First-principles data

Cd2(SO4)(OH)2 (space group C2/c), In on Cd's site by r2SCAN with HSE06 band edges (remark: further charges may be stable) -> unpaired electron count at charge +1 0.00, unpaired electron count at charge 0 1
orthorhombic PdUSe₃ (palladium uranium selenide) (space group Pnma) by r2SCAN -> electronic DOS at the Fermi energy 0.072 per eV per atom
tetragonal Ag₂HgGeS₄ (space group I4̄2m), substitutional aluminum impurity at the germanium site (AlGe) by HSE06 (remark: further charges may be stable) -> (1+/1-) thermodynamic transition level above the valence band edge 0.12 eV, (1+/1-) thermodynamic transition level below the conduction band edge 1.10 eV
orthorhombic intermetallic La₂Mg₄RhAg (space group Amm2) by r2SCAN (remark: metallic, and in good metals electrons carry most of the heat) -> electronic thermal conductivity LσT at 300 K (Wiedemann–Franz) 15 W m⁻¹ K⁻¹, ratio of bulk to shear moduli (K/G) 2.06, longitudinal sound velocity 4.01 km s⁻¹, transverse elastic wave velocity v_t 2.17 km s⁻¹, mean sound speed 2.43 km s⁻¹, Debye temperature 250 K, amorphous limit of the lattice thermal conductivity 0.55 W m⁻¹ K⁻¹
triclinic K₂Mg(SO₄)₂·2H₂O (space group P1̄) by r2SCAN -> ΔE(VB1–VB2) 0.04 eV
cubic intermetallic NiHg (space group Pm3̄m) by r2SCAN -> 3d orbital population per Ni atom (occupied states) 9.1, centroid of the occupied Ni 3d PDOS (E_F = 0) -1.30 eV, 5d orbital population per Hg atom (occupied states) 9.9, centroid of the occupied Hg 5d PDOS (E_F = 0) -7.89 eV
orthorhombic Ca₂CdTe₂S (space group Immm) by WC -> lowest optical-branch frequency at the BZ center (negative for an imaginary mode) -78.57 cm^-1
junction between In₀.₇₅Al₀.₂₅As₀.₁₂₅P₀.₈₇₅ and AlAs on a (001) GaAs substrate by HSE06 + SOC -> E_c(second layer) - E_c(first layer) 0.009 eV, E_v(first layer) - E_v(second layer) 0.125 eV, calculated band gap E_g of the first layer 1.837 eV, calculated band gap E_g of the second layer 1.971 eV
Fe3Ir (space group Fm-3m) by r2SCAN, for the best-conducting or the mean polarisation (remark: above a zero of ε1 at 2.76 eV that is too damped to count) -> ħω_p of the lowest plasmon (most conductive polarisation or polarisation average) 15.97 eV
RbBi2Cl7 (space group Cmmm) by r2SCAN+rVV10 shifted to the HSE06 gap -> photon energy at which the direct absorption coefficient reaches 1 μm⁻¹ 2.95 eV, calculated E_onset − E_g 0.30 eV, photon energy at which the direct absorption coefficient reaches 10 μm⁻¹ 3.07 eV, 589 nm absorption coefficient due to k-conserving transitions 0.00 per μm, maximum theoretical PV efficiency for a 0.5-micrometer-thick absorber (direct absorption only) 4.5 %
rhombohedral silver sulfoiodide (space group R3) by r2SCAN -> E_hull 31 meV per atom, atomisation energy per atom 2.73 eV atom⁻¹, calculated density 6.78 g cm⁻³, SOC-corrected formation energy -0.162 eV atom⁻¹ [lab value: Ag3SI (β, Pm-3m): density = 6.86 g/cm³ (single crystal, measured density)]
zincblende gallium(III) arsenide, arsenic vacancy paired with a gallium antisite on the arsenic site (VAs–GaAs) by HSE06 (remark: Ga_As–v_As(-3) can rearrange into a lower defect; Ga_As–v_As can rearrange into a lower defect) -> (1-/3-) thermodynamic transition level above the valence band edge 1.19 eV, (1-/3-) thermodynamic transition level below the conduction band edge 0.16 eV
RaS (space group Fm-3m) by r2SCAN -> calculated bandgap 2.78 eV
Sr3Ga3SbSi2O14 (space group P321), electrons by r2SCAN + SOC -> absolute Seebeck coefficient S(T = 600 K) at doping level N = 1e+18 cm⁻³ -479 μV K⁻¹, absolute Seebeck coefficient S(T = 600 K) at doping level N = 1e+19 cm⁻³ -284 μV K⁻¹, absolute Seebeck coefficient S(T = 600 K) at doping level N = 1e+20 cm⁻³ -114 μV K⁻¹
hexagonal DyCo₃B₂ (dysprosium cobalt boride) (space group P6/mmm) by r2SCAN -> max. spin moment in a sphere (excl. 4f moments) 0.61 μ_B
trigonal intermetallic V₄Mo₂Cr₃ (space group P3̄m1) by r2SCAN (remark: metallic, and in good metals electrons carry most of the heat) -> ratio of bulk to shear moduli (K/G) 1.73, longitudinal sound velocity 5.74 km s⁻¹, transverse elastic wave velocity v_t 3.28 km s⁻¹, mean sound speed 3.64 km s⁻¹, Debye temperature 456 K, amorphous limit of the lattice thermal conductivity 1.2 W m⁻¹ K⁻¹
tetragonal lanthanum fluoride sulfide (space group P4/nmm) by r2SCAN -> F_vib including zero-point energy at 50 K 36 meV per atom, F_vib including zero-point energy at 100 K 34 meV per atom, F_vib including zero-point energy at 200 K 18 meV per atom, F_vib including zero-point energy at 298 K -7 meV per atom, F_vib including zero-point energy at 600 K -128 meV per atom, F_vib including zero-point energy at 1000 K -347 meV per atom
cubic BaSrBiFeO₆ (space group F4̄3m) by r2SCAN+U -> 5p orbital population per Ba atom (occupied states) 5.9, band center ε_5p − E_VBM of occupied Ba states -10.92 eV, 6s orbital population per Bi atom (occupied states) 0.9, band center ε_6s − E_VBM of occupied Bi states -9.65 eV, 6p orbital population per Bi atom (occupied states) 1.1, band center ε_6p − E_VBM of occupied Bi states -4.81 eV
Zn3P2S8 (space group P-4n2), at 300 K by r2SCAN -> κ_L ∥ a (within one 100 nm grain) 2.1 W m⁻¹ K⁻¹, κ_L along b in a single 100 nm grain 2.1 W m⁻¹ K⁻¹, c-axis κ_ph within one 100 nm crystallite 3.0 W m⁻¹ K⁻¹
TaAu (space group Pm-3m), 1 + 1 superlattice by EAM (force field) (remark: doubtful: the cell is unstable against strain in DFT) -> Hill-averaged shear modulus G_H 41.63 GPa, VRH Young's modulus 116.5 GPa, Poisson's ratio (Hill) 0.399, longitudinal wave speed c_L in a polycrystal 3.814 km s⁻¹, transverse sound velocity v_t of the polycrystalline aggregate 1.564 km s⁻¹, θ_D from elastic constants 199.5 K
NdFe2Si2 (space group I4/mmm), (101) surface, ending in Nd over Fe by r2SCAN -> E_vac − E_F 2.17 eV
V4SiSb2 (space group I4/mcm), (101) surface, ending in V over Sb by r2SCAN -> isotropic part of the surface stress tensor (positive for tension) 0.2 N/m
orthorhombic SrCaZnAsP (space group Cmc2₁) by HSE06 + SOC -> intrinsic Seebeck coefficient at 900 K with DOS scattering -470 μV K⁻¹
orthorhombic CoRuPS (space group Pmn2₁), NSP calculation by r2SCAN -> formation energy per atom -0.39 eV atom⁻¹
cubic Ge(111) covered by cubic RuSi(100) by r2SCAN+rVV10 with HSE06 band edges -> E_v(film) - E_v(substrate) 0.01 eV, E_c(film) - E_c(substrate) 0.04 eV
orthorhombic potassium trichlorocadmate (space group Pnma), temp. 300 K by r2SCAN+rVV10 -> lattice thermal conductivity (k_L) 0.90 W m⁻¹ K⁻¹, phonon thermal conductivity of the isotopically pure crystal 0.91 W m⁻¹ K⁻¹, lattice contribution to the thermal conductivity with 100 nm grains 0.80 W m⁻¹ K⁻¹, lattice thermal diffusivity (D_lat) 0.57 mm²/s, isochoric heat capacity per unit volume 1.59 MJ/(m³ K), anharmonic phonon linewidth as a percentage of phonon frequency (weighted by heat capacity) 5.6
TiS₂I₂, substitutional antimony impurity at the sulfur site (SbS) (site 1 of 2) in a sheet, 1/12 substitution by PBEsol (remark: doubtful) -> electron affinity (EA) 4.93 eV
Fr2HgO2 (space group I4/mmm) by r2SCAN -> volume per atom 30.2 A^3/atom
farringtonite-type MgCo₂(PO₄)₂, temp. 300 K by r2SCAN+U -> wavenumber below which modes carry 50% of the heat in a polycrystal with 100 nm grains 79 cm^-1, wavenumber below which modes carry 90% of the heat in a polycrystal with 100 nm grains 199 cm^-1
tetragonal intermetallic W₂Rh₉Ga (space group P4/mmm), substitutional zirconium impurity at the tungsten site (ZrW), 1/8 substitution by HSE06 -> DOS near E_F (about ±0.4 eV) 0.419 states/eV per atom
BaMg2Ag4 (space group I4/mmm) by vdW-DF2 -> formation energy per atom -0.33 eV atom⁻¹
tetragonal MgMnPF (103) surface (space group P4/nmm) by r2SCAN -> surface energy 0.63 J m⁻²